YTiSbO$_6$ (#149) by r2SCANh, of the electrons alone, at long wavelengths → Δn 0.194, real part of the refractive index 2.017
MgZnS$_2$ (#115) by r2SCANh, of the electrons alone, at long wavelengths → Δn 0.027, real part of the refractive index 2.095
zirconia (#137) by PBE0, of the electrons alone, at long wavelengths → Δn 0.107, real part of the refractive index 2.171; vs measured: ZrO2 (baddeleyite, P21/c): size of the birefringence = 0.07 (single crystal, at 589 nm); ZrO2 (tetragonal, P42/nmc): refractive index = 2.05 (film, visible region, approximate)
Mg$_2$TaCu$_3$As$_4$ (#111) by HSEsol, of the electrons alone, at long wavelengths → Δn 0.172, real part of the refractive index 2.999
Ba$_2$Ge$_3$O$_8$ (#14) by r2SCAN0, of the electrons alone, at long wavelengths → Δn 0.035, real part of the refractive index 1.658
cubic zinc sulfide by HSEsol, of the electrons alone, at long wavelengths → Δn 0.000, real part of the refractive index 2.291; vs measured: refractive index = 2.25 (zincblende, at 10600 nm); ZnS (wurtzite, P63mc): size of the birefringence = 0.004 (single crystal, at 1400 nm)
chalcopyrite MgSnAs$_2$ by r2SCANh, of the electrons alone, at long wavelengths → Δn 0.114, real part of the refractive index 3.006
Zn$_3$W$_2$O$_9$ (#11) by HSE06, of the electrons alone, at long wavelengths → Δn 0.028, real part of the refractive index 1.743
iron(II) titanate (#9) by HSE06, on the structure from r2SCAN+U, of the electrons alone, at long wavelengths → Δn 0.197, real part of the refractive index 2.359; vs measured: FeTiO3 (ilmenite, R-3): refractive index = 2.7 (at 589 nm, in the basal plane)
Zn$_3$ZrTi$_2$N$_6$ (#9) by r2SCANh, of the electrons alone, at long wavelengths → Δn 0.132, real part of the refractive index 2.601
Hf2(CN2)F6 (P42/mcm) by r2SCANh, of the electrons alone, at long wavelengths → Δn 0.491, real part of the refractive index 1.647
Mg2GaSbO6 (R3) by r2SCAN, of the electrons alone, at long wavelengths → Δn 0.004, real part of the refractive index 1.916
LaO(O2) (C2/m) by r2SCAN, of the electrons alone, at long wavelengths → Δn 1.912, real part of the refractive index 2.864